Calculated properties

Task: estimate the r2SCAN+U result for the neutral Y vacancy in Mn2YO5 [Pbam] (Y-rich).
Answer: E_form 12.67 eV

Task: estimate the DFT (PBEsol) result for the neutral C vacancy (site 1 of 4) in Ge3SiC4 [Pm] (32-atom cell, from the pure elements).
Answer: E_form -0.37 eV

Task: estimate the BEEF-vdW result for the neutral In vacancy (site 1 of 5) in GaIn5As3Sb3 [Cm] (36-atom cell, from the pure elements) (remark: doubtful: it includes the strain energy of another functional's geometry).
Answer: E_form 1.48 eV

Task: estimate the r2SCAN+rVV10 result for neutral interstitial Te in CdPbSeTe [P1] (36-atom cell, from the pure elements) (remark: doubtful: it includes the strain energy of another functional's geometry).
Answer: E_form 0.42 eV

Task: estimate the PET-OMat-S (machine-learned potential) result for the neutral S vacancy (site 2 of 4) in Zn4HgS4Se [Cm] (30-atom cell, from the pure elements).
Answer: E_form 0.92 eV

Q: What does r2SCAN meta-GGA give for a neutral Ta vacancy (8-fold site) in Ta8W [I4/mmm] (27-atom cell, W-rich)?
A: The E_form is 3.15 eV.

Q: What does r2SCAN meta-GGA give for the neutral B vacancy in Pd5B2 [C2/c] (B-rich)?
A: The E_form is 0.84 eV.

Task: estimate the r2SCAN meta-GGA result for the neutral O vacancy in Gd3Ga5O12 garnet (O-rich).
Answer: E_form 5.02 eV

Q: What does r2SCAN meta-GGA give for the neutral Ni vacancy (8-fold site) in Ga6Ni4Ba [P-6m2] (33-atom cell, from the pure elements)?
A: The E_form is 0.99 eV.

Task: estimate the r2SCAN+rVV10 result for the neutral Sr vacancy in ZnPd3Sr4 [Pmm2] (Sr-rich).
Answer: E_form 1.92 eV

Task: estimate the HSE06 hybrid DFT result for the neutral Mg vacancy (11-fold site) in Sn2Mg5 [C2/c] (28-atom cell, Mg-rich) (remark: doubtful: it includes the strain energy of another functional's geometry).
Answer: E_form 0.21 eV

Q: What does LAK give for a neutral Se-on-S antisite defect (site 1 of 4) in Sn4S6SeTe [Cm] (24-atom cell, from the pure elements) (remark: doubtful: it includes the strain energy of another functional's geometry)?
A: The E_form is 0.27 eV.